First-principles data

Hf2SnO (Fdd2), at 4 GPa by DFT-PBEsol => theoretical bandgap energy 0.00 eV
Sr2ErGaS5 (Cmc2_1) by DFT-r2SCAN => electron m* (∥ a) 0.19 m_0, c-axis electron effective mass 0.52 m_0, electron effective mass along the b axis 1.6 m_0
NaScGe2Cl8 (P-1) by r2SCAN+rVV10 => volume per atom 25.7 Å^3/atom
Ti2VO4 (Fdd2) by DFT-HSE06 => maximum magnetic moment on an individual atom 2.07 μ_B, saturation magnetic polarisation Js 0.77 T
RbTiO(PO4) (Pna21), Ga on Ti's site, site 4a at 0.25 0.76 0.82 by r2SCAN with HSE06 band edges => emission bandwidth at 300 K for electron capture by a center of charge 0 0.85 eV
ErIrGe2 (Immm) by DFT-r2SCAN => density of states at the Fermi energy 0.29 per eV per atom
Fm-3m NaBr(100) on C2/m Sb2AsS2(20-1) by r2SCAN+rVV10 with HSE06 band edges => valence band offset (NaBr relative to Sb2AsS2) -2.33 eV, conduction band offset (NaBr relative to Sb2AsS2) 2.40 eV
LiC (112) on an AlInP2 (100) [zincblende (110)] substrate, fit 3 by r2SCAN+rVV10 with HSE06 band edges => valence band offset (LiC relative to AlInP2) -2.73 eV, conduction band offset (LiC relative to AlInP2) -0.270 eV
Bi4HgSeS6 (C2/m) by r2SCAN shifted to the HSE06 gap+SOC => RI at 589 nm (24° from the c axis) 4.20, nb(589 nm) 4.61, principal refractive index at 589 nm (40° from a) 4.49
Ba2Au3Zn2 (Cmcm) by DFT-r2SCAN => plasma energy ħω_p 3.10 eV, square root of the mean-square Fermi velocity 4.21 ×10⁵ m/s, ρ0 × λ 24.1 ×10⁻¹⁶ Ω m², smallest principal plasma frequency 2.95 eV, maximum plasma frequency 3.34 eV, resistivity–mean free path product along the best axis 22.1 ×10⁻¹⁶ Ω m²
Ba6Sb2PBr3 (C2/m) by r2SCAN+rVV10 => distance between the nearest barium and phosphorus atoms 3.20 angstrom, distance between the nearest barium and antimony atoms 3.39 angstrom, distance between the nearest barium and bromine atoms 3.47 angstrom
VMo3 (Immm) by HSE03 => average DOS within approximately ±0.2 eV of the Fermi level 0.387 states/eV per atom, average vF 7.842 10⁵ m/s
AlSiCN (P3m1) by evGW0 from r2SCAN => minimum direct band gap (evGW0) 5.99 eV
magnesium orthotellurate (R3), Mg on the Te site by DD-RSH-CAM => (3-/4-) defect level above the top of the valence band 5.81 eV, (3-/4-) defect level below the bottom of the conduction band 1.22 eV
MoSe2 (0001) on a cubic CdSe (111)A substrate by r2SCAN+rVV10 with HSE06 band edges => valence band offset (MoSe2 relative to CdSe) -0.0299 eV, conduction band offset (MoSe2 relative to CdSe) -0.0188 eV
Sr3Au2Sn4 (C2/m) by DFT-r2SCAN => stiffness coefficient c46 -3.9 GPa